Simulation summary

When TiS (space group P63/mmc) is calculated with PET-OMat-S (machine-learned potential), the unit cell volume is 59.11 Å³ and the number of atoms in the cell is 4.
When Gd3Cu2CmO8 (space group P4mm) is calculated with r²SCAN, the unit cell volume is 180.5 Å³ and the number of atoms in the cell is 14.
When NbAsP (space group P-1) is calculated with r²SCAN, the cell volume (6 atoms) is 103.5 Å³ and the volume per atom is 17.24 Å³.
When Bi3In3Cd3SeS2 (space group Cm) is calculated with r²SCAN, the unit-cell volume (Z = 2) is 779.7 Å³ and the volume per atom is 32.49 Å³.
We ran HSE06+D3 on CsSbSe2 (space group P21/c) and found that its conventional cell volume is 534.6 Å³ and its number of atoms in the cell is 16.
We ran vdW-DF2 on ordered Sn0.25Si0.125Ge0.625 (space group Cm) and found that its cell volume is 462.1 Å³ and its number of atoms in the cell is 16.
We ran MACE-MPA-0 (machine-learned potential) on MgBe3SeTe3 (space group Amm2) and found that its unit cell volume is 390.2 Å³, its number of formula units Z is 2 and its volume per atom is 24.38 Å³.
We ran EAM (force field) on the Ti-Cu-Ni compound Ti5CuNi2 (space group P4_2/mmc) and found that its volume of the unit cell is 244.8 Å³ and its number of formula units Z is 2.
We ran SCAN+rVV10 on Nb8Re (space group I4/mmm) and found that its conventional cell volume (Z = 2) is 310.8 Å³ and its volume per atom is 17.27 Å³.
We ran r²SCAN+rVV10 on HgSb2S4 (space group C2/m) and found that its unit-cell volume is 376.3 Å³ and its number of atoms in the cell is 14.
We ran rMS-RPBEl on francium lead chloride (Fr2PbCl4) (space group I4/mmm) and found that its unit cell volume is 620.5 Å³ and its number of atoms in the cell is 14.
We ran PBE on cesium gallium fluoride (Cs3GaF6) (space group Fm-3m) and found that its unit-cell volume is 875.2 Å³ and its number of atoms in the cell is 40.
When indium gallium arsenide (In3Ga2As5) (space group R3m) is calculated with PBEsol, the cell volume (hexagonal axes) is 780.6 Å³ and the number of formula units Z is 3.
We ran LDA on titanium zirconium nitride (TiZrN2) (space group P-6m2) and found that its cell volume V is 41.70 Å³ and its number of formula units Z is 1.
When iron tin germanide (Fe2SnGe) (space group Immm) is calculated with r²SCAN, the cell volume V is 106.5 Å³ and the number of formula units Z is 2.
We ran HSE06 on the Co-Pt-Cu compound CoPt2Cu (space group Pmmm) and found that its unit cell volume is 55.44 Å³ and its number of atoms in the cell is 4.